Computed values

MnGe₃Se₄ [R3m, no. 160] by HSE06 hybrid DFT -> calculated VBM–CBM gap 0.54 eV
CaNiO3 [R-3c] by r2SCAN meta-GGA -> ρ_calc 4.86 g/cm³, cohesive energy per atom 4.86 eV/atom